NiS2 (P21/c) / r2SCAN+rVV10 / EFG Vzz (Ni) -14.0 ×10²¹ V/m² / η of the EFG at Ni 0.12 / absolute value of the nuclear quadrupole coupling constant of nickel 54.9 MHz / highest ν_NQR(Ni) 27.5 MHz / EFG Vzz (S) 18.5 ×10²¹ V/m² / η of the EFG at S 0.49